DFT results

compound  symmetry  functional  shear modulus [GPa]  Young's modulus [GPa]
BeCs2O4Si  Cmc21, no. 36  r2SCAN+rVV10  23  60